## monoclinic ClH3Li4O3 (P2_1/m, monoclinic), valence-band holes
HSE06 + spin-orbit coupling results
remark: The holes are so heavy that they may hop rather than move in bands, which the calculation assumes
(PF/τ)_max (300 K): 7.9 ×10¹⁰ W/(m K² s)
(PF/τ)_max (600 K): 11 ×10¹⁰ W/(m K² s)
(PF/τ)_max (900 K): 11 ×10¹⁰ W/(m K² s)

## rhombohedral AgO8S2Sb (R-3, rhombohedral), valence-band holes
HSE06 + spin-orbit coupling results
(PF/τ)_max (300 K): 24 ×10¹⁰ W/(m K² s)
(PF/τ)_max (600 K): 22 ×10¹⁰ W/(m K² s)
(PF/τ)_max (900 K): 18 ×10¹⁰ W/(m K² s)

## tetragonal Ba2Hf2O7Sr (I4/mmm, tetragonal), valence-band holes
HSE06 + spin-orbit coupling results
(PF/τ)_max (300 K): 25 ×10¹⁰ W/(m K² s)
(PF/τ)_max (600 K): 38 ×10¹⁰ W/(m K² s)
(PF/τ)_max (900 K): 44 ×10¹⁰ W/(m K² s)

## Mg2Si (Fm-3m), electrons
r2SCAN + spin-orbit coupling results
remark: The undoped crystal's own electrons and holes change the coefficient by 10 μV/K or more up to 10¹⁹ per cm³ at 600 K and up to 10¹⁹ at 900 K, and the second set's often at heavier doping and lower temperature too. Those values hang on the gap, and on giving electrons and holes the same relaxation time. r2SCAN usually makes a gap too narrow. HSE06 gives these bands a gap of 0.55 eV
(PF/τ)_max (300 K): 14 ×10¹⁰ W/(m K² s)
(PF/τ)_max (600 K): 51 ×10¹⁰ W/(m K² s)
(PF/τ)_max (900 K): 100 ×10¹⁰ W/(m K² s)

## rhombohedral C2K2MgO6 (R-3m, rhombohedral), electron carriers
r2SCAN + spin-orbit coupling results
(PF/τ)_max (300 K): 4.4 ×10¹⁰ W/(m K² s)
(PF/τ)_max (600 K): 12 ×10¹⁰ W/(m K² s)
(PF/τ)_max (900 K): 20 ×10¹⁰ W/(m K² s)

## monoclinic AsMgPSi (Cc, monoclinic), electron carriers
r2SCAN + spin-orbit coupling results
(PF/τ)_max (300 K): 5.9 ×10¹⁰ W/(m K² s)
(PF/τ)_max (600 K): 21 ×10¹⁰ W/(m K² s)
(PF/τ)_max (900 K): 41 ×10¹⁰ W/(m K² s)

## orthorhombic HfO4Sn (Cmmm, orthorhombic), valence-band holes
r2SCAN + spin-orbit coupling results
(PF/τ)_max (300 K): 5.4 ×10¹⁰ W/(m K² s)
(PF/τ)_max (600 K): 15 ×10¹⁰ W/(m K² s)
(PF/τ)_max (900 K): 29 ×10¹⁰ W/(m K² s)

## MgCd3O4 (P-43m), holes
r2SCAN + spin-orbit coupling results
remark: The undoped crystal's own electrons and holes change the coefficient by 10 μV/K or more up to 10¹⁸ per cm³ at 600 K and up to 10¹⁹ at 900 K, and the second set's often at heavier doping and lower temperature too. Those values, of which some even have their sign reversed, hang on the gap, and on giving electrons and holes the same relaxation time. r2SCAN usually makes a gap too narrow. HSE06 gives these bands a gap of 1.83 eV
(PF/τ)_max (300 K): 48 ×10¹⁰ W/(m K² s)
(PF/τ)_max (600 K): 67 ×10¹⁰ W/(m K² s)
(PF/τ)_max (900 K): 72 ×10¹⁰ W/(m K² s)

## triclinic Al2BaO14P4 (P-1, triclinic), valence-band holes
HSE06 + spin-orbit coupling results
(PF/τ)_max (300 K): 11 ×10¹⁰ W/(m K² s)
(PF/τ)_max (600 K): 14 ×10¹⁰ W/(m K² s)
(PF/τ)_max (900 K): 14 ×10¹⁰ W/(m K² s)

## rhombohedral Bi2CaTe4 (R-3m, rhombohedral), valence-band holes
r2SCAN + spin-orbit coupling results
remark: The undoped crystal's own electrons and holes change the coefficient by 10 μV/K or more up to 10¹⁸ per cm³ at 300 K, up to 10¹⁹ at 600 K and up to 10²⁰ at 900 K, and the second set's often at heavier doping and lower temperature too. Those values, of which some even have their sign reversed, hang on the gap, and on giving electrons and holes the same relaxation time. r2SCAN usually makes a gap too narrow. HSE06 gives these bands a gap of 0.16 eV
(PF/τ)_max (300 K): 3.4 ×10¹⁰ W/(m K² s)
(PF/τ)_max (600 K): 6.7 ×10¹⁰ W/(m K² s)

## orthorhombic GeSSe (Pmm2, orthorhombic), electron carriers
HSE06 + spin-orbit coupling results
highest power factor normalised by the relaxation time at 300 K with a Seebeck coefficient of magnitude no less than 100 microvolts per K: 3.9 ×10¹⁰ W/(m K² s)
highest power factor normalised by the relaxation time at 600 K with a Seebeck coefficient of magnitude no less than 100 microvolts per K: 23 ×10¹⁰ W/(m K² s)
highest power factor normalised by the relaxation time at 900 K with a Seebeck coefficient of magnitude no less than 100 microvolts per K: 48 ×10¹⁰ W/(m K² s)

## tetragonal AsIn2P (I-42d, tetragonal), valence-band holes
r2SCAN + spin-orbit coupling results
remark: The undoped crystal's own electrons and holes change the coefficient by 10 μV/K or more up to 10¹⁸ per cm³ at 600 K and up to 10¹⁹ at 900 K, and the second set's often at heavier doping and lower temperature too. Those values hang on the gap, and on giving electrons and holes the same relaxation time. r2SCAN usually makes a gap too narrow. HSE06 gives these bands a gap of 0.88 eV
(PF/τ)_max (300 K): 10 ×10¹⁰ W/(m K² s)
(PF/τ)_max (600 K): 35 ×10¹⁰ W/(m K² s)
(PF/τ)_max (900 K): 65 ×10¹⁰ W/(m K² s)